Calculated properties

## 5H-CaAlSi [P-6m2], As substituting for Si (site 3 of 3), 1 in 20
DFT (r2SCAN) results
lattice constant a: 4.188 Å
lattice constant c: 21.93 Å
mean distance from the doped site to its 3 nearest neighbours: 2.532 Å
change in volume per atom: -0.054 %

## tantalum oxide Ta₆O [C2/m], under 15 GPa pressure
DFT (r2SCAN) results
lattice constant a: 4.788 Å
lattice constant b: 9.440 Å
lattice constant c: 4.782 Å
density: 17.02 g/cm³
mean distance to the nearest neighbour: 2.135 Å
shortest distance from O to its first shell of neighbours: 2.029 Å

## magnesium zinc oxide MgZn₂O₃ [I4̄m2]
DFT-PBEsol results
lattice constant a: 3.242 Å
lattice constant c: 13.52 Å
density: 4.744 g/cm³
mean distance to the nearest neighbour: 1.972 Å
shortest distance from Mg to its first shell of neighbours: 1.967 Å
longest distance from Mg to its first shell of neighbours: 1.967 Å

## indium gallium nitride InGa₄N₅ [R3m]
hybrid DFT (HSE06) results
lattice constant a: 3.245 Å
lattice constant c: 39.99 Å
density: 6.334 g/cm³
mean distance to the nearest neighbour: 1.956 Å